DFT results

r2SCAN meta-GGA predicts that tetragonal intermetallic IrPd3 [I4/mmm, No. 139] has a ρλ along the worst axis of 10.0 ×10⁻¹⁶ Ω m².
r2SCAN meta-GGA predicts that Cu at infinite dilution in Chevrel-phase SrMo6S8 (remark: it replaces Sr) has an enthalpy of dissolution per solute atom at saturation of 1.16 eV and a volume change of the host lattice of -3.1 Å³ per solute atom.
r2SCAN+rVV10 predicts that a-Hf0.43Ta0.3Lu0.27O2.02 (remark: a learned potential made the glass) has a mean Born effective charge of hafnium of 5.04 e, a mean Born effective charge of lutetium of 3.87 e, a mean Born effective charge of oxygen of -2.46 e and a mean Born effective charge of tantalum of 5.73 e.
r2SCAN+U gives NiPtNbO6 [P42nm] an electric field gradient Vzz at Ni of 0.06 ×10²¹ V/m², an asymmetry parameter η of the Ni EFG tensor of 0.67, a Ni quadrupolar coupling constant CQ (absolute value) of 0.239 MHz, a maximum nickel nuclear quadrupole resonance (NQR) frequency of 0.128 MHz, an electric field gradient Vzz at Nb of -2.75 ×10²¹ V/m² and an asymmetry parameter η of the Nb EFG tensor of 0.87.